Simulation summary

[r²SCAN] orthorhombic LuSeO₃Cl (space group Pnma): vibrational entropy (50 K) = 18.6 J/(mol K), vibrational entropy (100 K) = 54.0 J/(mol K), vibrational entropy (200 K) = 113.4 J/(mol K), vibrational entropy (298 K) = 158.4 J/(mol K), vibrational entropy (600 K) = 250.2 J/(mol K), vibrational entropy (1000 K) = 323.4 J/(mol K)